formula, symmetry, method, result
Sc2TiLaO6, R32, PBEsol, cell volume (hexagonal axes) 369.9 Å³; number of atoms in the cell 30
Mg10Ba3Cs4P10, I4/mmm, LAK, unit cell volume 1435 Å³; number of formula units Z 2
Bi2InAu2Sb, P-4m2, PET-MAD-S 1.6 (machine-learned potential), volume of the unit cell (6 atoms) 164.2 Å³
AlPd2Sr3, P21/c, r2SCAN, cell volume V 690.0 Å³; number of formula units Z 4
SnSi5C6, P3m1, GFN1-xTB (tight binding), unit cell volume (Z = 1) 139.1 Å³
K2NiF4-type HfSr2O4, -, LDA, unit cell volume (Z = 2) 203.7 Å³
Heusler Ni2TiGa, Fm-3m, r2SCANh, conventional cell volume 197.0 Å³; number of formula units Z 4
NiMo4Ti5, P4/mmm, r2SCAN+rVV10, volume of the unit cell 151.3 Å³; number of formula units Z 1; volume per atom 15.13 Å³
Rh2NiCr2, C2/m, r2SCAN, unit cell volume 129.2 Å³; number of atoms in the cell 10
Li3Mg5GeBi3, R3m, r2SCAN+rVV10, "unit cell volume (hexagonal axes, 36 atoms) 881.6 Å³"
ZnRuLaSrBa2O8, Amm2, PBEsol, unit cell volume 405.5 Å³; number of atoms in the cell 28
Al6NbTa, C2/m, PBEsol, unit cell volume 749.9 Å³; number of formula units Z 6